Calculations on Ba3MgGe2 (space group Ibam) (at 600 K) with DFT-r2SCAN yield a median mean free path of heat-carrying phonons of 14 nm, a median v<sub>g</sub> of heat-carrying phonons of 1.7 km/s and a median relaxation time τ of the heat carriers of 8.0 ps.
Calculations on MgCoBO<sub>4</sub> (space group Pnma) with r2SCAN+U yield a compression modulus of 190 GPa.